Computed values

Crystal & Space group & Case & Method & E$_{form}$ at the VBM (q = +1) [eV] & E$_{form}$ at the VBM (q = 0) [eV] \\
\hline
HfS$_{2}$ & R$\bar{3}$m & Cl$_\text{S}$, Wyckoff 6c, x = 0, y = 0, z = 0.21, in the chemical potential limit that most favors the defect & r2SCAN+rVV10 with HSE06 band edges & -1.40 & 0.40 \\